{"formula": "Ba3P2", "sg": "#122", "xc": "r2SCAN+rVV10", "conventional cell volume (80 atoms) [Å³]": 2797}
{"formula": "Zr2Ni2In", "sg": "#65", "xc": "DFT-PBEsol", "unit cell volume (Z = 2) [Å³]": 172.1}
{"formula": "Ca2RhPt3", "sg": "R-3m", "xc": "DFT (LDA)", "conventional cell volume (hexagonal axes) [Å³]": 315.0, "number of atoms in the cell": 18}
{"formula": "PbSnZn2Te4", "sg": "#12", "xc": "DFT-r2SCAN", "unit cell volume [Å³]": 450.7, "number of atoms in the cell": 16, "volume per atom [Å³]": 28.17}
{"formula": "CdS", "sg": "#12", "xc": "r2SCAN+rVV10", "conventional cell volume (Z = 28) [Å³]": 1561}
{"formula": "CsAlTe2", "sg": "#15", "xc": "DFT-HSE06", "cell volume V (Z = 4) [Å³]": 685.6, "volume per atom [Å³]": 42.85}
{"formula": "Nb2Cu2SiP", "sg": "#99", "xc": "DFT-PBEsol", "unit-cell volume [Å³]": 81.18, "number of atoms in the cell": 6}
{"formula": "ordered Cs1.5Rb0.5O", "sg": "#166", "xc": "r2SCAN+rVV10", "cell volume V (hexagonal axes, 36 atoms) [Å³]": 1119, "volume per atom [Å³]": 31.07}
{"formula": "Ca2PbZr3N4", "sg": "#166", "xc": "DFT-r2SCAN", "volume of the unit cell (hexagonal axes) [Å³]": 461.7, "number of atoms in the cell": 30}
{"formula": "Cu2HgGeTe2S2", "sg": "#5", "xc": "r2SCAN+rVV10", "volume of the conventional unit cell (16 atoms) [Å³]": 378.1}
{"formula": "ZnPd2In", "sg": "P4/mmm", "xc": "DFT-PBEsol", "unit cell volume (4 atoms) [Å³]": 61.84}
{"formula": "body-centered tetragonal In", "xc": "PET-OMat-S (machine-learned potential)", "remark": "doubtful: it relaxed to a cell whose proportions differ from the given one's by over 8%", "conventional cell volume (2 atoms) [Å³]": 55.32}
{"formula": "SnS2", "sg": "I-42d", "xc": "PET-OMat-S (machine-learned potential)", "volume of the conventional unit cell [Å³]": 371.0, "number of atoms in the cell": 12, "volume per atom [Å³]": 30.92}
{"formula": "Co12Zn3InN3", "sg": "#166", "xc": "DFT-r2SCAN", "unit cell volume (hexagonal axes, Z = 3) [Å³]": 615.0}
{"formula": "YZn2AlGa", "sg": "#17", "xc": "PET-OMat-S (machine-learned potential)", "cell volume V (20 atoms) [Å³]": 369.9}
{"formula": "La2CuSi", "sg": "#225", "xc": "MACE-MPA-0 (machine-learned potential)", "unit-cell volume (Z = 4) [Å³]": 399.2}
{"formula": "CdPbF6", "sg": "#148", "xc": "r2SCAN+SOC", "conventional cell volume (hexagonal axes) [Å³]": 373.7, "number of formula units Z": 3}
{"formula": "Ga2Al2N3As", "sg": "Pm", "xc": "DFT-PBEsol", "volume of the conventional unit cell (8 atoms) [Å³]": 106.9, "volume per atom [Å³]": 13.36}
{"formula": "Hf3SiO8", "sg": "P-43m", "xc": "PET-OMAD-S (machine-learned potential)", "volume of the conventional unit cell [Å³]": 123.0, "number of formula units Z": 1, "volume per atom [Å³]": 10.25}
{"formula": "Eu", "sg": "Im-3m", "xc": "BLYP", "unit-cell volume [Å³]": 88.60, "number of atoms in the cell": 2, "volume per atom [Å³]": 44.30}
{"formula": "Lu2AuO2Br3", "sg": "#2", "xc": "DFT-r2SCAN", "conventional cell volume [Å³]": 397.3, "number of atoms in the cell": 16}
{"formula": "Ti2FeRu2Rh3B2", "sg": "#55", "xc": "DFT-r2SCAN", "cell volume V [Å³]": 249.4, "number of atoms in the cell": 20}
{"formula": "TaNbP2", "sg": "#44", "xc": "DFT-PBEsol", "volume of the conventional unit cell [Å³]": 124.1, "number of formula units Z": 2}
{"formula": "Au3Mg4", "sg": "#139", "xc": "DFT-HSE06", "unit cell volume [Å³]": 261.2, "number of formula units Z": 2}